Simulation summary

Task: estimate the HSE06 hybrid DFT result for AgCuGa2Se4 (space group I-4, No. 82).
Answer: cell volume V 377.8 Å³ and number of atoms in the cell 16

Task: estimate the DFT (PBE) result for W2TaSi6 (space group Fmmm, No. 69).
Answer: cell volume V (36 atoms) 506.0 Å³ and volume per atom 14.05 Å³

Task: estimate the DFT-LDA result for Li2AgIn (space group F-43m, No. 216).
Answer: cell volume V 260.2 Å³ and number of atoms in the cell 16

Q: What does optB86b-vdW give for Li2RhGaO4 (space group P-3m1, No. 164)?
A: The cell volume V (Z = 1) is 91.22 Å³ and the volume per atom is 11.40 Å³.

Task: estimate the r2SCAN+rVV10 result for Hf2Si3Bi2 (space group P21/m).
Answer: cell volume V 312.5 Å³, number of atoms in the cell 14 and volume per atom 22.32 Å³

Task: estimate the rev-vdW-DF2 result for CsNaTe (space group P4/nmm, No. 129).
Answer: cell volume V (6 atoms) 238.1 Å³ and volume per atom 39.68 Å³

Task: estimate the PET-OMat-S (machine-learned potential) result for NbW2 (space group C2/m, No. 12).
Answer: cell volume V (12 atoms) 201.4 Å³

Q: What does DFT (PBEsol) give for Sn2Ge3Se2Te3 (space group Imm2, No. 44)?
A: The cell volume V (20 atoms) is 529.7 Å³.

Q: What does DFT (PBE) give for calcium dicarbide (space group Immm, No. 71)?
A: The cell volume V (12 atoms) is 127.8 Å³.

Task: estimate the DFT (PBEsol) result for dineodymium trisulfide (space group P-3m1, No. 164).
Answer: cell volume V (5 atoms) 118.0 Å³ and volume per atom 23.61 Å³

Task: estimate the vdW-DF-cx result for YNiGe3 (space group Cmmm, No. 65).
Answer: cell volume V 352.2 Å³ and number of formula units Z 4

Task: estimate the rVV10 result for carbon (space group Fmmm, No. 69).
Answer: cell volume V 71.91 Å³ and number of atoms in the cell 8

Q: What does r2SCAN meta-GGA give for Y2PdAg (space group Fm-3m, No. 225)?
A: The cell volume V (Z = 4) is 361.3 Å³.

Q: What does BEEF-vdW give for Co4ZnAl3 (space group P4/mmm, No. 123)?
A: The cell volume V is 93.85 Å³, the number of atoms in the cell is 8 and the volume per atom is 11.73 Å³.

Q: What does DFT (PBEsol) give for Zr3IrNi2Zn3 (space group P-62m, No. 189)?
A: The cell volume V (Z = 1) is 139.8 Å³.

Q: What does r2SCAN+SOC give for Pt8PdAl2 (space group C2/m, No. 12)?
A: The cell volume V is 327.9 Å³ and the number of formula units Z is 2.

Task: estimate the PET-MAD-S 1.6 (machine-learned potential) result for Pb2Ge5Se5Te2 (space group Imm2, No. 44).
Answer: cell volume V 753.7 Å³ and number of atoms in the cell 28

Q: What does r2SCAN+rVV10 give for MgCd2Se2S (space group Cmc21)?
A: The cell volume V is 632.2 Å³ and the number of formula units Z is 4.

Task: estimate the r2SCAN meta-GGA result for BaFe2GeN2 (space group P21/m, No. 11).
Answer: cell volume V 221.5 Å³ and number of formula units Z 2

Q: What does DFT (PBEsol) give for W2C (space group P-31m)?
A: The cell volume V is 111.3 Å³ and the number of formula units Z is 3.

Q: What does HSE06 hybrid DFT give for LiNbO3-type zinc metatitanate?
A: The cell volume V (hexagonal axes, Z = 6) is 307.9 Å³ and the volume per atom is 10.26 Å³.

Q: What does r2SCAN meta-GGA give for Y4RuAu3 (space group P4/mmm, No. 123)?
A: The cell volume V (8 atoms) is 177.0 Å³.

Q: What does optB88-vdW give for celestine (SrSO4) (space group Pnma)?
A: The cell volume V is 309.8 Å³ and the number of atoms in the cell is 24.

Q: What does r2SCAN meta-GGA give for chalcopyrite zinc germanium dinitride?
A: The cell volume V (16 atoms) is 181.1 Å³ and the volume per atom is 11.32 Å³.